4H-Au by PET-OMat-S (machine-learned potential) → unit-cell volume 71.84 Å³, number of atoms in the cell 4
Ru2HfN3 (P-3m1, No. 164) by PET-OMat-S (machine-learned potential) → unit-cell volume 61.79 Å³, number of atoms in the cell 6, volume per atom 10.30 Å³
Sc3K3PoSe5 (P-62m, No. 189) by r2SCAN → unit-cell volume (Z = 2) 657.1 Å³, volume per atom 27.38 Å³
V2BiLaO8 (I-4m2, No. 119) by PET-MAD-S 1.6+D3(BJ) (machine-learned potential) → unit-cell volume (Z = 2) 349.9 Å³
InBaH5 (Pna21, No. 33) by HSE06 → unit-cell volume (28 atoms) 399.8 Å³
TeO2 (P-421m, No. 113) by r2SCAN+D4 → unit-cell volume (6 atoms) 102.5 Å³, volume per atom 17.08 Å³
Er3NiPd2Sn3 (P-62m) by PBE → unit-cell volume 188.3 Å³, number of atoms in the cell 9
vysotskite (PdS) (P42/m, No. 84) by r2SCAN → unit-cell volume 278.1 Å³, number of formula units Z 8, volume per atom 17.38 Å³
SnCu3Pt4 (I4/mmm, No. 139) by PBEsol → unit-cell volume (16 atoms) 227.2 Å³
Ta3Mo2CrN6 (C2/m) by PBE → unit-cell volume (24 atoms) 245.3 Å³, volume per atom 10.22 Å³
Cs3Tl4Ca2Cl11 (Imm2) by r2SCAN → unit-cell volume (40 atoms) 1446 Å³, volume per atom 36.15 Å³
Li2GeS3 (Cc) by PBE → unit-cell volume (Z = 4) 499.0 Å³
Y6SeO12 (R-3, No. 148) by r2SCAN → unit-cell volume (hexagonal axes, 57 atoms) 751.8 Å³
NbSeF2 (P4/nmm, No. 129) by r2SCAN+rVV10 → unit-cell volume 630.7 Å³, number of atoms in the cell 32, volume per atom 19.71 Å³
BiSnRb (Cmc21, No. 36) by r2SCAN → unit-cell volume (12 atoms) 494.5 Å³
ordered Mg0.2Cd0.8Se (I-4, No. 82) by r2SCAN+rVV10 → unit-cell volume 557.8 Å³, number of atoms in the cell 20, volume per atom 27.89 Å³